With r2SCAN+rVV10, we obtain for P4/nmm HfSiS(001) on Im-3m Mo(100) a work of separation of 2.37 J/m^2, a closest atomic contact across the interface of 2.34 Å and a Φ(HfSiS) − Φ(Mo) of 0.828 eV. With r2SCAN+rVV10, we obtain for Cu(001) on B-ended TiB2(0001) (aluminium diboride structure) a work of separation of 4.24 J/m^2, a work of adhesion (lesser of the work of separation and twice the metal surface energy) of 4.04 J/m^2, a wetting angle of 0 deg and an interlayer distance at the interface of 1.74 Å. With r2SCAN+rVV10, we obtain for the cubic Mo3Si (110)/orthorhombic LaRh (010) interface a work of separation of 2.92 J/m^2, a closest atomic contact across the interface of 2.61 Å and a Φ(Mo3Si) − Φ(LaRh) of 1.11 eV. With r2SCAN+rVV10, we obtain for the monoclinic MoTe2 (001)/orthorhombic Sn2S3 (001) interface (remark: this method failed a lab check: work of separation) a work of separation of 0.24 J/m^2. With r2SCAN+rVV10, we obtain for the trigonal AlAsO4 (01-12)/rhombohedral Al2O3 (01-12) interface a work of separation of 1.86 J/m^2 and a closest atomic contact across the interface of 1.76 Å. With r2SCAN+rVV10, we obtain for the monoclinic Ta2O5 (100)/hexagonal InGaO3 (0001) interface a work of separation of 1.41 J/m^2, a closest atomic contact across the interface of 1.81 Å and an interfacial dipole of 1.12 eV. Calculations on the SiO2 (101) [I-42d]/rhombohedral ZnPdF6 (0001) interface with r2SCAN+rVV10 yield a work of separation of 0.384 J/m^2 and a closest atomic contact across the interface of 1.64 Å. Calculations on the rhombohedral Ni3S2 (10-11)/cubic SiC2N4 (100) interface with r2SCAN+rVV10 (remark: this method failed a lab check: work of separation) yield a work of separation of 0.14 J/m^2. Calculations on P63/mmc PtSb(10-11) on P21/m HfSe3(001) with r2SCAN+rVV10 (remark: this method failed a lab check: work of separation) yield a work of separation of 0.80 J/m^2. Calculations on Fm-3m Al(110) on P-31m Ta2N(10-10), fit 3 with r2SCAN+rVV10 yield a work of separation of 3.32 J/m^2, a closest atomic contact across the interface of 2.01 Å and a Φ(Al) − Φ(Ta2N) of 0.0350 eV. Calculations on the cubic Na2O (110)/orthorhombic LaOS (201) interface with r2SCAN+rVV10 yield a work of separation of 0.99 J/m^2, a closest atomic contact across the interface of 2.20 Å and an interfacial dipole of -0.61 eV. Calculations on the hexagonal InGaO3 (10-10)/hexagonal CdS (10-10) interface with r2SCAN+rVV10 yield a work of separation of 0.71 J/m^2, a closest atomic contact across the interface of 2.27 Å and an interfacial dipole of -0.40 eV. Calculations on P6222 TaGe2(10-11) on P63mc AlN(11-20) with r2SCAN+rVV10 (remark: this method failed a lab check: work of separation) yield a work of separation of 1.92 J/m^2. Calculations on I-42m Cu2CdSiTe4(001) on F-43m ZnTe(100) with r2SCAN+rVV10 yield a work of separation of 0.91 J/m^2, a closest atomic contact across the interface of 2.54 Å and an interfacial dipole of -0.68 eV. Calculations on the cubic NaF (100)/tetragonal SrHCl (001) interface with r2SCAN+rVV10 yield a work of separation of 0.200 J/m^2, a closest atomic contact across the interface of 2.66 Å and an interfacial dipole of -0.897 eV. Calculations on the Al-ended Ta2AlC (0001)/Pb (111) interface with r2SCAN+rVV10 yield a work of separation of 1.59 J/m^2, a work of adhesion (lesser of the work of separation and twice the metal surface energy) of 0.931 J/m^2, a wetting angle of 0 deg and an interlayer distance at the interface of 2.64 Å. With r2SCAN+rVV10, we obtain for the ZrSiO4 (101)/Ir (111) interface (remark: this method failed a lab check: a work of adhesion's change between two substrates) a work of separation of 1.15 J/m^2, a work of adhesion (lesser of the work of separation and twice the metal surface energy) of 1.15 J/m^2 and a wetting angle of 127 deg. With r2SCAN+rVV10, we obtain for P63/mmc Be(10-11) on I41/amd SrCu2O2(100) (remark: this method failed a lab check: work of separation) a work of separation of 1.36 J/m^2. With r2SCAN+rVV10, we obtain for F-43m VFeSb(110) on Cm AlGa3N4(010) [wurtzite (11-20)] a work of separation of 2.02 J/m^2, a closest atomic contact across the interface of 1.95 Å and an interfacial dipole of -0.08 eV. With r2SCAN+rVV10, we obtain for the trigonal CuScS2 (11-20)/TiO2 (110) [P42/mnm] interface a work of separation of 1.14 J/m^2, a closest atomic contact across the interface of 2.06 Å and an interfacial dipole of -0.0110 eV. Calculations on the orthorhombic SrRuO3 (010)/cubic ScPd3 (100) interface with r2SCAN+rVV10 yield a work of separation of 4.07 J/m^2, a closest atomic contact across the interface of 2.05 Å and a Φ(SrRuO3) − Φ(ScPd3) of 0.71 eV. Calculations on I41/a SrWO4(101) on R-3c AlF3(01-12) with r2SCAN+rVV10 yield a work of separation of 0.744 J/m^2, a closest atomic contact across the interface of 1.86 Å and an interfacial dipole of -3.62 eV. With r2SCAN+rVV10, we obtain for the orthorhombic Sb2Se3 (100)/cubic CdS (110) interface a work of separation of 0.357 J/m^2, a closest atomic contact across the interface of 3.01 Å and an interfacial dipole of -0.562 eV. Calculations on the hexagonal AuSn (10-10)/tetragonal Sr3Ti2O7 (001) interface with r2SCAN+rVV10 (remark: this method failed a lab check: work of separation) yield a work of separation of 0.747 J/m^2. With r2SCAN+rVV10, we obtain for the trigonal Se (10-10)/hexagonal SrAgP (0001) interface a work of separation of 1.20 J/m^2, a closest atomic contact across the interface of 2.34 Å and an interfacial dipole of 3.53 eV. With r2SCAN+rVV10, we obtain for the hexagonal Sr (10-11)/monoclinic TiO (201) interface a work of separation of 1.87 J/m^2, a closest atomic contact across the interface of 2.46 Å and a Φ(Sr) − Φ(TiO) of -0.0491 eV. With r2SCAN+rVV10, we obtain for the cubic TiC (100)/cubic MgO (100) interface (remark: this method failed a lab check: work of separation) a work of separation of 2.31 J/m^2. Calculations on C2/c Ta6S(001) on Cmc21 Y3GaO6(110) with r2SCAN+rVV10 (remark: this method failed a lab check: work of separation) yield a work of separation of 2.35 J/m^2. With r2SCAN+rVV10, we obtain for the hexagonal Tc (0001)/cubic LiZnP (110) interface (remark: this method failed a lab check: work of separation) a work of separation of 2.42 J/m^2. With r2SCAN+rVV10, we obtain for the tetragonal Zr2Si (001)/cubic TiN (100) interface a work of separation of 3.13 J/m^2, a closest atomic contact across the interface of 1.78 Å and a Φ(Zr2Si) − Φ(TiN) of 1.40 eV. With r2SCAN+rVV10, we obtain for the orthorhombic Cu3Al (001)/tetragonal ZnSiAs2 (110) interface (remark: this method failed a lab check: work of separation) a work of separation of 1.47 J/m^2. With r2SCAN+rVV10, we obtain for the Ti-ended Ti2AlC (0001)/TiAl (101) interface a work of separation of 4.11 J/m^2, a work of adhesion (lesser of the work of separation and twice the metal surface energy) of 4.09 J/m^2, a wetting angle of 0 deg and an interlayer distance at the interface of 2.46 Å.